{"formula": "Ti2GeSi3", "sg": "C2", "xc": "SevenNet-0 (machine-learned potential)", "unit-cell volume [Å³]": 176.2, "number of formula units Z": 2, "volume per atom [Å³]": 14.69}
{"formula": "Hf2CrIr", "sg": "P4/mmm", "xc": "MACE-MPA-0 (machine-learned potential)", "unit cell volume (Z = 1) [Å³]": 68.29}
{"formula": "BaSO4", "sg": "I41/amd", "xc": "r2SCAN meta-GGA", "unit cell volume (Z = 4) [Å³]": 346.1, "volume per atom [Å³]": 14.42}
{"formula": "HfMoS2Te2", "sg": "P-6m2", "xc": "r²SCAN+rVV10", "cell volume V (6 atoms) [Å³]": 142.8}
{"formula": "Li5PSe", "sg": "P4/mmm", "xc": "MS2", "volume of the conventional unit cell (7 atoms) [Å³]": 105.0, "volume per atom [Å³]": 15.00}
{"formula": "OsN3O3Br", "sg": "P63mc", "xc": "HSE06+D3", "unit cell volume (16 atoms) [Å³]": 315.7}
{"formula": "ScRhIn5", "sg": "P4/mmm", "xc": "PET-MAD-S 1.6 (machine-learned potential)", "unit cell volume [Å³]": 152.8, "number of formula units Z": 1, "volume per atom [Å³]": 21.83}
{"formula": "ScGa2Al3N6", "sg": "P3m1", "xc": "PET-OMat-S (machine-learned potential)", "unit cell volume (12 atoms) [Å³]": 139.8}
{"formula": "KCd2IO6", "sg": "R3", "xc": "r2SCAN meta-GGA", "unit cell volume (hexagonal axes, 30 atoms) [Å³]": 429.0}
{"formula": "Ca2CrO3F", "sg": "P4/nmm", "xc": "PBE+U", "cell volume V (Z = 2) [Å³]": 180.9}
{"formula": "BaZn5", "sg": "Cmcm", "xc": "r2SCAN meta-GGA", "unit-cell volume (24 atoms) [Å³]": 471.4, "volume per atom [Å³]": 19.64}
{"formula": "FePtPdNi5", "sg": "P4/mmm", "xc": "DFT (PBEsol)", "cell volume V (Z = 1) [Å³]": 93.79}
{"formula": "LaNiGe", "sg": "I41md", "xc": "r2SCAN meta-GGA", "cell volume (12 atoms) [Å³]": 253.5}
{"formula": "La4As3Se", "sg": "I4/mmm", "xc": "r²SCAN+rVV10", "volume of the conventional unit cell [Å³]": 464.8, "number of formula units Z": 2, "volume per atom [Å³]": 29.05}
{"formula": "T-YNbO4", "xc": "HSE06 hybrid DFT", "unit cell volume [Å³]": 294.9, "number of formula units Z": 4}
{"formula": "NaCl-type SnSb", "xc": "DFT (PBEsol)", "unit cell volume [Å³]": 225.8, "number of atoms in the cell": 8}
{"formula": "CoPdGe2Si2", "sg": "R3m", "xc": "r²SCAN+rVV10", "cell volume (hexagonal axes) [Å³]": 270.3, "number of atoms in the cell": 18}
{"formula": "KNa2AsS4", "sg": "I-42m", "xc": "DFT-LDA", "conventional cell volume [Å³]": 384.2, "number of formula units Z": 2}
{"formula": "Co2Ag", "sg": "I4/mmm", "xc": "SevenNet-0 (machine-learned potential)", "remark": "doubtful: it relaxed to a cell whose proportions differ from the given one's by over 8%", "conventional cell volume [Å³]": 78.48, "number of formula units Z": 2, "volume per atom [Å³]": 13.08}
{"formula": "Ag5Se2F", "sg": "Cm", "xc": "r2SCAN meta-GGA", "cell volume V [Å³]": 301.4, "number of atoms in the cell": 16}
{"formula": "AsS3F", "sg": "Pc", "xc": "PET-MAD-S 1.6+D3(BJ) (machine-learned potential)", "unit-cell volume [Å³]": 238.1, "number of atoms in the cell": 10}
{"formula": "BaSrIrNiO6", "sg": "F-43m", "xc": "HSE06 hybrid DFT", "cell volume [Å³]": 502.1, "number of formula units Z": 4, "volume per atom [Å³]": 12.55}
{"formula": "InLaTe2", "sg": "R3m", "xc": "HSE06 hybrid DFT", "conventional cell volume (hexagonal axes) [Å³]": 457.4, "number of formula units Z": 3}
{"formula": "NaTlTe2", "sg": "I-42d", "xc": "r2SCAN meta-GGA", "cell volume V [Å³]": 641.0, "number of formula units Z": 4}